DFT results

We ran CHGNet 0.3.0+D3(BJ) (machine-learned potential) on ZrSe2 (space group R-3m) and found that its cell volume (hexagonal axes) is 226.6 Å³ and its number of atoms in the cell is 9.
We ran DFT-r2SCAN on the Ni-Pt-Au compound NiPt2Au (space group No. 99) and found that its unit cell volume is 58.88 Å³ and its number of atoms in the cell is 4.
We ran DFT-PBEsol on rubidium aluminum sulfide (RbAlS2) (space group No. 84) and found that its unit-cell volume is 295.6 Å³ and its number of formula units Z is 2.
We ran DFT-r2SCAN on CsRbKNaS2 (space group No. 25) and found that its unit cell volume is 194.0 Å³ and its number of formula units Z is 1.